Within r2SCAN+rVV10, LuCmSe₃ (Cmcm, no. 63) is found to have a valence-band separation E_v1 − E_v2 within the VBM spin channel of 0.24 eV.